Computed values

crystal; symmetry; method; average interband ε₂ between 800 and 2500 nm
ScPd4CuGa2; P4/mmm; r2SCAN; 20
Pd2AuGa intermetallic; Fmmm; r2SCAN; 52
MoMnRh2 intermetallic; I4/mmm; r2SCAN; 47
O1 Sb1 Sc4 Sn1; Cmcm; r2SCAN; 21
Zr2NbIn intermetallic; P4/mmm; r2SCAN; 30
Ca3ScAl8 intermetallic; R3m; r2SCAN; 35
W2Mo5 intermetallic; R-3m; r2SCAN; 21
Ti6AlGe; P-6m2; r2SCAN; 45
Ca3InAl; Cmcm; r2SCAN; 25
ScPdGe; P-62m; r2SCAN; 20
Hf5ZrZn6 intermetallic; Immm; r2SCAN; 31
CaPt6B3; Cm; r2SCAN; 51
palladium gallium antimonide Pd6Ga2Sb; P-62m; r2SCAN; 27
calcium rhodium arsenide CaRhAs; P-62m; r2SCAN; 19
hafnium zirconium indium nitride Hf2ZrInN; P4/mmm; r2SCAN; 32
Sr5Al5Ge; P-6m2; r2SCAN; 24
NdNiAl4 intermetallic; Cmcm; r2SCAN; 38
Pt2NiIn; P4/mmm; r2SCAN; 43
Ge1 La1 Sb1; Cmcm; r2SCAN+rVV10; 24
zirconium rhodium carbide Zr4RhC2; Cmcm; r2SCAN; 42
niobium gold zinc carbide Nb4AuZnC2; P-6m2; r2SCAN; 37
Y2CuGa3 intermetallic; P3m1; r2SCAN; 27
zirconium titanium telluride ZrTiTe; Pnma; r2SCAN; 43
Ti4Mn3Ir; Pmmm; r2SCAN; 32
BaPd2SnS4; I-42m; r2SCAN; 12
MgRhSn2 intermetallic; Cmcm; r2SCAN; 24
YPd4 intermetallic; Imma; r2SCAN; 29
ScPd8Te2; Immm; r2SCAN; 32
Ba2 O6 Sc1 Te1; Fm-3m; r2SCAN; 0.00
LaMgAgGa intermetallic; F-43m; r2SCAN; 22
Cu8Au4Ga; Pmm2; r2SCAN; 54
Ta4Ru5Al intermetallic; P4/mmm; r2SCAN; 37